DFT results

At the r2SCAN meta-GGA level, LaYIr2B2N2 (P4mm, no. 99) shows a g(E_F) of 0.21 per eV per atom. At the r2SCAN meta-GGA level, TaRuPdPt (Pmmm) shows a g(E_F) of 0.67 per eV per atom. At the r2SCAN meta-GGA level, MnPt9Ge2 (P4/mmm) shows a g(E_F) of 0.57 per eV per atom. At the r2SCAN meta-GGA level, La2Ru2Ge (C2/c, no. 15) shows a g(E_F) of 0.35 per eV per atom. According to r2SCAN meta-GGA, Nb6PdAu (Cmmm, no. 65) has a g(E_F) of 0.89 per eV per atom. According to r2SCAN meta-GGA, La2MnPd3Sb4 (P-4m2, no. 115) has a g(E_F) of 0.29 per eV per atom. At the r2SCAN meta-GGA level, MgZnAl2 (Pnma, no. 62) shows a g(E_F) of 0.31 per eV per atom. At the r2SCAN meta-GGA level, BaAg5Ga2 (Immm, no. 71) shows a g(E_F) of 0.43 per eV per atom. According to r2SCAN meta-GGA, SrPtAsO6 (P312, no. 149) has a g(E_F) of 0.35 per eV per atom. According to r2SCAN meta-GGA, BaRhAl4Si2 (P4/mmm, no. 123) has a g(E_F) of 0.24 per eV per atom. According to r2SCAN meta-GGA, VW (P4/nmm, no. 129) has a g(E_F) of 0.90 per eV per atom. At the r2SCAN meta-GGA level, Pd5Bi4 (C2/m, no. 12) shows a g(E_F) of 0.46 per eV per atom. According to r2SCAN meta-GGA, MnPdRhS4 (Imma, no. 74) has a g(E_F) of 0.52 per eV per atom. At the r2SCAN meta-GGA level, Mg4TaPt5 (P4/mmm, no. 123) shows a g(E_F) of 0.34 per eV per atom. At the r2SCAN meta-GGA level, YSn (Pnma) shows a g(E_F) of 0.44 per eV per atom. According to r2SCAN+rVV10, Cu2SbSe3 (C2/m) has a g(E_F) of 0.55 per eV per atom. At the r2SCAN meta-GGA level, V2Fe3Si (P6_3/mmc, no. 194) shows a g(E_F) of 0.96 per eV per atom. At the r2SCAN meta-GGA level, BaRuSn4 (I4/mcm, no. 140) shows a g(E_F) of 0.24 per eV per atom. According to r2SCAN meta-GGA, Cr2FeZnN (P4/mmm, no. 123) has a g(E_F) of 0.51 per eV per atom. At the r2SCAN meta-GGA level, AgSbSeS (P4/mmm) shows a g(E_F) of 0.23 per eV per atom. At the r2SCAN meta-GGA level, La3CoC4 (C2/m, no. 12) shows a g(E_F) of 0.19 per eV per atom. According to r2SCAN meta-GGA, Mn2FeIrP2 (Pmc2_1, no. 26) has a g(E_F) of 0.56 per eV per atom. According to r2SCAN meta-GGA, Ag3CrO6 (Cmc21) has a g(E_F) of 0.24 per eV per atom. According to r2SCAN+rVV10, TiTa2Te4Se2 (P3m1) has a g(E_F) of 0.55 per eV per atom.